Simulation summary

[MACE-MPA-0 (machine-learned potential)] Al4CuAg (I422): unit cell volume = 197.3 Å³, number of formula units Z = 2
[r2SCAN] GeSnO4 (P21/c): unit cell volume = 128.1 Å³, number of atoms in the cell = 12, volume per atom = 10.68 Å³